First-principles data

* Be2 S3 Zn1 (Fdd2, #43), Al<sub>Zn</sub>, at the defect's most favorable μ limit: r²SCAN with HSE06 band edges (remark: further charges may be stable) defect formation energy at the valence band maximum (q = +1) -2.08 eV, defect formation energy at the valence band maximum (q = -1) 5.45 eV
* Bi1 P1 Sr2 Zn1 (P2<sub>1</sub>/m, #11), Al<sub>Zn</sub>, at the defect's most favorable μ limit: r²SCAN+rVV10 with HSE06 band edges defect formation energy at the valence band maximum (q = +1) 0.57 eV, defect formation energy at the valence band maximum (q = 0) 1.10 eV
* ordered Mg<sub>0.5</sub>Cd<sub>0.5</sub>Te<sub>0.25</sub>Se<sub>0.75</sub> (C2, #5), Li<sub>Mg</sub>, at the defect's most favorable μ limit: r²SCAN+rVV10 with HSE06 band edges (remark: further charges may be stable) defect formation energy at the valence band maximum (q = +1) 1.57 eV, defect formation energy at the valence band maximum (q = 0) 0.86 eV, defect formation energy at the valence band maximum (q = -1) 1.54 eV
* ZnC2O4 (P21/c), Cl on O's site, site 4e at 0.2 0.2 0.82, in the growth that favours it most: r²SCAN with HSE06 band edges defect formation energy at the valence band maximum (q = 0) 2.84 eV, defect formation energy at the valence band maximum (q = -1) 7.21 eV
* anti-K2NiF4-type Ca<sub>4</sub>Bi<sub>2</sub>O, Te<sub>Bi</sub>, at the defect's most favorable μ limit: r²SCAN+rVV10 with HSE06 band edges defect formation energy at the valence band maximum (q = +1) -0.88 eV, defect formation energy at the valence band maximum (q = 0) 0.54 eV
* Al1 Cu1 Ge1 S4 (I-4, #82), Al<sub>Ge</sub>, at the defect's most favorable μ limit: r²SCAN with HSE06 band edges (remark: further charges may be stable) defect formation energy at the valence band maximum (q = 0) 0.80 eV, defect formation energy at the valence band maximum (q = -1) 1.44 eV
* HgZn2Te3 (Cc), N on Te's site, site 4a at 0.13 0.26 0.87, in the growth that favours it most: r²SCAN+rVV10 with HSE06 band edges defect formation energy at the valence band maximum (q = 0) 3.56 eV, defect formation energy at the valence band maximum (q = -1) 3.58 eV
* ordered CdTe<sub>0.5</sub>Se<sub>0.25</sub>S<sub>0.25</sub> (I-42m, #121), V<sub>Se</sub>, at the defect's most favorable μ limit: r²SCAN+rVV10 with HSE06 band edges (remark: further charges may be stable) defect formation energy at the valence band maximum (q = +2) -0.33 eV, defect formation energy at the valence band maximum (q = 0) 1.46 eV
* alpha-cristobalite GeO2 (P41212), interstitial H, in the growth that favours it most: r²SCAN with HSE06 band edges defect formation energy at the valence band maximum (q = +1) -2.50 eV, defect formation energy at the valence band maximum (q = -1) 6.85 eV
* Pb2B2O5 (P1), interstitial Pb, in the growth that favours it most: r²SCAN with HSE06 band edges (remark: further charges may be stable) defect formation energy at the valence band maximum (q = +2) -2.41 eV, defect formation energy at the valence band maximum (q = +1) -0.24 eV, defect formation energy at the valence band maximum (q = 0) 2.38 eV
* BaMo3O10 (P21/c), F on O's site, site 4e at 0.43 0.64 0.92, in the growth that favours it most: r²SCAN with HSE06 band edges (remark: further charges may be stable) defect formation energy at the valence band maximum (q = +1) -2.53 eV
* Dy2O3 (Ia-3), Ca on Dy's site, site 8a at 0 0 0, in the growth that favours it most: r²SCAN with HSE06 band edges (remark: further charges may be stable) defect formation energy at the valence band maximum (q = +1) 1.74 eV, defect formation energy at the valence band maximum (q = 0) 1.55 eV, defect formation energy at the valence band maximum (q = -1) 2.53 eV
* zinc-blende BeS (F-43m, #216), Cl<sub>S</sub>, at the defect's most favorable μ limit: r²SCAN with HSE06 band edges defect formation energy at the valence band maximum (q = +1) -1.45 eV, defect formation energy at the valence band maximum (q = 0) 2.54 eV, defect formation energy at the valence band maximum (q = -1) 6.67 eV
* Zn8Se7S (F-43m), S on Zn's site, site 16e at 0.62 0.62 0.62, in the growth that favours it most: r²SCAN with HSE06 band edges (remark: further charges may be stable) defect formation energy at the valence band maximum (q = +2) 2.04 eV, defect formation energy at the valence band maximum (q = +1) 1.96 eV, defect formation energy at the valence band maximum (q = 0) 2.29 eV, defect formation energy at the valence band maximum (q = -1) 3.87 eV, defect formation energy at the valence band maximum (q = -2) 5.47 eV
* Cu2SiSeS2 (Imm2), F on S's site, in the growth that favours it most: r²SCAN with HSE06 band edges (remark: further charges may be stable) defect formation energy at the valence band maximum (q = +1) 0.90 eV, defect formation energy at the valence band maximum (q = -1) 3.25 eV
* ZnAlPSe (R3m), Mg on Al's site, in the growth that favours it most: r²SCAN with HSE06 band edges (remark: further charges may be stable) defect formation energy at the valence band maximum (q = 0) 1.82 eV, defect formation energy at the valence band maximum (q = -1) 2.14 eV
* Br3 Li6 N1 (Ibca, #73), C<sub>N</sub>, 8a position (0, 0, 0), optimal growth conditions for forming this defect: r²SCAN with HSE06 band edges defect formation energy at the valence band maximum (q = +1) 1.11 eV, defect formation energy at the valence band maximum (q = 0) 2.34 eV, defect formation energy at the valence band maximum (q = -1) 4.95 eV
* ordered Mg<sub>0.25</sub>Hg<sub>0.25</sub>Zn<sub>0.5</sub>S (I-42m, #121), V<sub>Mg</sub>, at the defect's most favorable μ limit: r²SCAN with HSE06 band edges defect formation energy at the valence band maximum (q = +4) 0.19 eV, defect formation energy at the valence band maximum (q = +2) 0.35 eV, defect formation energy at the valence band maximum (q = 0) 1.88 eV, defect formation energy at the valence band maximum (q = -2) 4.29 eV
* Hf2RhIrAs2 (Pm), S on As's site, site 1b at 0.12 0.5 0.88, in the growth that favours it most: r²SCAN with HSE06 band edges defect formation energy at the valence band maximum (q = +1) 1.38 eV, defect formation energy at the valence band maximum (q = 0) 1.94 eV
* gamma-Si<sub>3</sub>N<sub>4</sub>, V<sub>Si</sub>, defect on 16d at 0.5, 0.5, 0.5, under the growth conditions where it forms most easily: r²SCAN with HSE06 band edges defect formation energy at the valence band maximum (q = -3) 14.88 eV, defect formation energy at the valence band maximum (q = -4) 17.82 eV
* tetragonal LaOF (P4/nmm, #129), V<sub>La</sub>, at the defect's most favorable μ limit: r²SCAN with HSE06 band edges defect formation energy at the valence band maximum (q = +1) 3.87 eV, defect formation energy at the valence band maximum (q = 0) 5.22 eV, defect formation energy at the valence band maximum (q = -2) 8.47 eV, defect formation energy at the valence band maximum (q = -3) 10.41 eV
* Ba1 Ca2 Mg1 O8 Si2 (P-3, #147), F<sub>O</sub>, defect at 2d (1/3, 2/3, 0.01), optimal synthesis conditions for its formation: r²SCAN with HSE06 band edges defect formation energy at the valence band maximum (q = +1) -3.12 eV, defect formation energy at the valence band maximum (q = 0) 2.82 eV, defect formation energy at the valence band maximum (q = -1) 7.72 eV
* SrGaAlS4 (P4/nbm), Ga on Sr's site, in the growth that favours it most: r²SCAN with HSE06 band edges (remark: further charges may be stable) defect formation energy at the valence band maximum (q = +1) 0.55 eV, defect formation energy at the valence band maximum (q = 0) 2.00 eV, defect formation energy at the valence band maximum (q = -1) 3.35 eV
* Na1 P1 Zn1 (P4/nmm, #129), Fe<sub>Zn</sub>, at the defect's most favorable μ limit: r²SCAN with HSE06 band edges defect formation energy at the valence band maximum (q = +2) 0.88 eV, defect formation energy at the valence band maximum (q = +1) 0.13 eV, defect formation energy at the valence band maximum (q = 0) 0.64 eV, defect formation energy at the valence band maximum (q = -1) 1.86 eV, defect formation energy at the valence band maximum (q = -2) 4.09 eV
* ordered Mg<sub>0.75</sub>Zn<sub>0.25</sub>Se (P-43m, #215), Zn<sub>Se</sub>, at the defect's most favorable μ limit: r²SCAN+rVV10 with HSE06 band edges (remark: further charges may be stable) defect formation energy at the valence band maximum (q = +3) -0.54 eV, defect formation energy at the valence band maximum (q = +2) -0.32 eV, defect formation energy at the valence band maximum (q = +1) 1.56 eV, defect formation energy at the valence band maximum (q = 0) 3.63 eV, defect formation energy at the valence band maximum (q = -1) 6.75 eV, defect formation energy at the valence band maximum (q = -2) 10.59 eV
* CsNO2 (P3121), F on O's site, in equilibrium with the phases into which the crystal would decompose: r²SCAN with HSE06 band edges (remark: further charges may be stable) defect formation energy at the valence band maximum (q = +1) 1.75 eV, defect formation energy at the valence band maximum (q = 0) 2.68 eV
* S2 Sc2 Se1 (Immm, #71), Er<sub>Sc</sub>, at the defect's most favorable μ limit: r²SCAN with HSE06 band edges defect formation energy at the valence band maximum (q = +2) 0.82 eV, defect formation energy at the valence band maximum (q = 0) 0.14 eV
* As1 F6 K1 (R-3m, #166), Sr<sub>K</sub>, at the defect's most favorable μ limit: r²SCAN with HSE06 band edges defect formation energy at the valence band maximum (q = +1) -4.48 eV, defect formation energy at the valence band maximum (q = -1) 7.72 eV
* Ac2 Bi1 Rb3 S6 (C2/m, #12), Bi<sub>Ac</sub>, at the defect's most favorable μ limit: r²SCAN+rVV10 with HSE06 band edges (remark: further charges may be stable) defect formation energy at the valence band maximum (q = 0) -0.01 eV, defect formation energy at the valence band maximum (q = -1) 3.19 eV, defect formation energy at the valence band maximum (q = -2) 6.21 eV, defect formation energy at the valence band maximum (q = -3) 9.18 eV, defect formation energy at the valence band maximum (q = -4) 11.90 eV
* Ca1 Cu1 P1 (P6<sub>3</sub>/mmc, #194), Cu<sub>i</sub>, at the defect's most favorable μ limit: r²SCAN with HSE06 band edges defect formation energy at the valence band maximum (q = +1) 2.61 eV, defect formation energy at the valence band maximum (q = 0) 2.98 eV
* KNaNdTaO5 (P4/nmm), F on O's site, site 8j at 0.02 0.02 0.67, in the growth that favours it most: r²SCAN with HSE06 band edges (remark: further charges may be stable) defect formation energy at the valence band maximum (q = +1) -3.17 eV, defect formation energy at the valence band maximum (q = 0) 1.22 eV, defect formation energy at the valence band maximum (q = -1) 6.21 eV
* pirquitasite (Ag<sub>2</sub>ZnSnS<sub>4</sub>) (I-4, #82), Zn<sub>Sn</sub>, at the defect's most favorable μ limit: r²SCAN with HSE06 band edges defect formation energy at the valence band maximum (q = -2) 3.15 eV